r2SCAN predicts that Hf3TiC2N2 (R-3m) has a total magnetic moment per formula unit of 0.00 μB. revTPSS gives WMo₂ReS₈ (P3m1) a magnetic moment of 0.43 μB per formula unit. PBE predicts that Ag2FeSnS4 (I-42m) has a total magnetic moment per formula unit of 0.00 μB. r2SCAN predicts that BaNi₂Ge (Pmmn) has a total spin moment of 0.00 μB per formula unit. HSE06 predicts that Zr₆MnTe₂ (P-62m) has a magnetic moment per formula unit of 2.31 μB. r²SCAN+rVV10 predicts that L12 CrPd₃ (Pm-3m) (remark: not the ground state) has a net magnetic moment of 3.16 μB/formula unit. r²SCAN+rVV10 predicts that CsYCdSe3 (Cmcm) has a magnetic moment per formula unit of 0.00 μB. PBE predicts that MnFe₂Ni₉ (Cmmm) (remark: another spin order may be lower) has a magnetic moment of 14.8 μB/formula unit. HSE06 gives wurtzite MnTe (remark: not the ground state) a magnetic moment of 5.00 μB per formula unit. r²SCAN+rVV10 predicts that BaSrMnSe₃ (Pnma) has a magnetic moment per formula unit of 0.00 μB. AM05+SOC predicts that L12 Fe₃Ga has a total magnetic moment per formula unit of 7.00 μB. PBE predicts that NiPdSb (P4/nmm) has a total magnetic moment of 0.00 μB per formula unit.